First-principles data

Within r2SCAN meta-GGA, CdPO3 (P-31m) is found to have an average electron effective mass of 0.43 m_0.
ScInN2 (R3m) (under 10 GPa) was studied in DFT-LDA, where its average electron effective mass equals 0.22 m_0.
In experiments on SiC (F-43m), the electron mass is 0.32 m_e (3C, conductivity). zinc-blende silicon carbide was studied in DFT (PBE) (remark: doubtful: the result may have an error that comes from the set-up or the analysis), where its average electron effective mass equals 0.29 m_0.
antifluorite Rb2Se (Fm-3m) (-1.2% biaxial strain in the (001) plane) was studied in DFT (PBE), where its average electron effective mass equals 0.32 m_0.
Experimentally, BP (zincblende, F-43m) has an electron mass of 0.67 m_e (300 K). Within WC, wurtzite boron phosphide is found to have an average electron effective mass of 0.34 m_0.
MgZnO2 (P-6m2) (biaxial ε_∥ = -3%, (0001) plane) was studied in DFT (PBE), where its average electron effective mass equals 0.25 m_0.
As measured, TiNiSn (half-Heusler, F-43m) has an electron mass of 1.9 m_e (polycrystal, 1.3e+19 carriers per cm³, 298 K, density-of-states, derived from Seebeck coefficient and carrier density, minor Ti6Sn5 and Sn phases, Seebeck and Hall). half-Heusler titanium nickel tin (F-43m) (under 5 GPa) was studied in MS2, where its average electron effective mass equals 0.68 m_0.
MgTe (F-43m) was studied in DFT (PBEsol), where its average electron effective mass equals 0.17 m_0.
Within DFT (PBE), Ge3Si7 (R3m) (biaxial ε_∥ = +1.6%, (010) plane) is found to have an average electron effective mass of 0.29 m_0.
MoTeSe (P63mc) was studied in r2SCAN meta-GGA, where its average electron effective mass equals 0.48 m_0.
ZnGeN2 (R-3m) (+1.2% biaxial strain in the (0001) plane) was studied in RPBE, where its average electron effective mass equals 0.50 m_0.
Within r²SCAN+rVV10, Cs3Mn2GeCl9 (P-3m1) is found to have an average electron effective mass of 1.16 m_0.
Within DFT-LDA, zinc-blende BeS (F-43m) is found to have an average electron effective mass of 0.36 m_0.
Within DFT (PBEsol), CsAgO (Cmcm) (remark: doubtful) is found to have an average electron effective mass of 1.05 m_0.
Within LDA+U, Pb2HfTiO6 (Imm2) is found to have an average electron effective mass of 0.28 m_0.
Within DFT (PBEsol), Al4AsP3 (P-43m) is found to have an average electron effective mass of 0.29 m_0.
Within DFT (PBEsol), Cu3Al2RhO6 (C2/m) (remark: doubtful) is found to have an average electron effective mass of 1.51 m_0.
Within r2SCAN meta-GGA, rock-salt magnesium sulphide is found to have an average electron effective mass of 0.35 m_0.
Experimentally, GaSe (hexagonal, P63/mmc) has an electron mass of 0.5 m_e (in the basal plane). Within r²SCAN+rVV10, gallium(II) selenide (P-6m2) is found to have an average electron effective mass of 0.27 m_0.
Within DFT (PBE), HfGe2SiO8 (Pmmm) is found to have an average electron effective mass of 0.34 m_0.
Within r2SCAN meta-GGA, α-quartz germania is found to have an average electron effective mass of 0.42 m_0.
Within mBJ, NaN3 (R-3m) (at 10 GPa) is found to have an average electron effective mass of 1.54 m_0.
Within r²SCAN+D4, LiLu2CuSe4 (P2_1/m) is found to have an average electron effective mass of 0.66 m_0.
Within DFT-LDA, InGaAlP3 (P3m1) (+2.4% uniaxial strain along [0001], other dimensions held) is found to have an average electron effective mass of 0.11 m_0.